According to r2SCAN+rVV10, tetragonal Ba2PuS6 (P42/nmc, No. 137) has an n-type DOS effective mass of 21 m₀, a conduction band effective density of states Nc at 300 K of 2.4e+21 cm^-3, an energy distance to the next-lowest conduction band with the same spin orientation of 0.00 eV, an effective mass (holes) of 1.6 m₀, a valence band DOS mass of 4.0 m₀ and a NV (300 K) of 2e+20 cm^-3.
At the DFT-r2SCAN level, tetragonal CdGaBO4 (I-4, No. 82) shows an n-type DOS effective mass of 0.36 m₀, a conduction band effective density of states Nc at 300 K of 5.4e+18 cm^-3, an effective mass (holes) of 2.7 m₀, a valence band DOS mass of 12 m₀, a NV (300 K) of 1.1e+21 cm^-3 and an energy offset between the first and second valence bands of 0.19 eV.